Simulation summary

La2Ni3RuGe4 (P-4m2); r²SCAN; average interband dielectric loss factor ε″ over the 800–2500 nm band 36
LaAu8Bi3 (R3m); r²SCAN; average interband dielectric loss factor ε″ over the 800–2500 nm band 44
Mg4RhAu3 (P4/mmm); r²SCAN; average interband dielectric loss factor ε″ over the 800–2500 nm band 47
Ba3Rh4In2 (C2/m); r²SCAN; average interband dielectric loss factor ε″ over the 800–2500 nm band 29
Ta4Mo3Mn (P4/mmm); r²SCAN; average interband dielectric loss factor ε″ over the 800–2500 nm band 36
Sr2Ca6Ni (Fm-3m); r²SCAN; average interband dielectric loss factor ε″ over the 800–2500 nm band 26
Pd8Sn2Se (C2/m); r²SCAN; average interband dielectric loss factor ε″ over the 800–2500 nm band 33
YAuSb2 (P4/nmm); r²SCAN; average interband dielectric loss factor ε″ over the 800–2500 nm band 22
YRhIn (P-62m); r²SCAN; average interband dielectric loss factor ε″ over the 800–2500 nm band 45
SrZn4Si3 (P4/mmm); r²SCAN; average interband dielectric loss factor ε″ over the 800–2500 nm band 18
Sc6GeSi2S3 (C2/m); r²SCAN; average interband dielectric loss factor ε″ over the 800–2500 nm band 17
V4SnGeC2 (P-6m2); r²SCAN; average interband dielectric loss factor ε″ over the 800–2500 nm band 41
LaSc5Ru4 (P4/mmm); r²SCAN; average interband dielectric loss factor ε″ over the 800–2500 nm band 31
Zr3PdPt2ZnAl2 (Amm2); r²SCAN; average interband dielectric loss factor ε″ over the 800–2500 nm band 27
ordered Hf1.5Zr0.5Al (Fmm2); r²SCAN; average interband dielectric loss factor ε″ over the 800–2500 nm band 29
BaZnGa2Si (Imm2); r²SCAN; average interband dielectric loss factor ε″ over the 800–2500 nm band 25
CaCo2Ga2B (P4/mmm); r²SCAN; average interband dielectric loss factor ε″ over the 800–2500 nm band 27
Cu3Au8Al2 (C2/m); r²SCAN; average interband dielectric loss factor ε″ over the 800–2500 nm band 53
HfPt12In3 (P4/mmm); r²SCAN; average interband dielectric loss factor ε″ over the 800–2500 nm band 32
AgAu6Bi (P4/mmm); r²SCAN; average interband dielectric loss factor ε″ over the 800–2500 nm band 55
La2TaPt3Si4 (P-4m2); r²SCAN; average interband dielectric loss factor ε″ over the 800–2500 nm band 25
LaMgNiGe2 (P4/nmm); r²SCAN; average interband dielectric loss factor ε″ over the 800–2500 nm band 22
Y4SnTeSe2 (P2/m); r²SCAN+rVV10; average interband dielectric loss factor ε″ over the 800–2500 nm band 11
TmAgSn (P-62m); r²SCAN; average interband dielectric loss factor ε″ over the 800–2500 nm band 20
SrAuAl (P4/nmm); r²SCAN; average interband dielectric loss factor ε″ over the 800–2500 nm band 14
Pd8Cu2Au3 (P2/m); r²SCAN; average interband dielectric loss factor ε″ over the 800–2500 nm band 49
ScPd5Sn (P4/mmm); r²SCAN; average interband dielectric loss factor ε″ over the 800–2500 nm band 20
HfNiP (Pnma); r²SCAN; average interband dielectric loss factor ε″ over the 800–2500 nm band 26
SrCu2Au10 (Fmmm); r²SCAN; average interband dielectric loss factor ε″ over the 800–2500 nm band 47
YNi2IrB (P4/mmm); r²SCAN; average interband dielectric loss factor ε″ over the 800–2500 nm band 25
HfV2Al4 (I4/mmm); r²SCAN; average interband dielectric loss factor ε″ over the 800–2500 nm band 31
Nb4GaSnC2 (P-6m2); r²SCAN; average interband dielectric loss factor ε″ over the 800–2500 nm band 33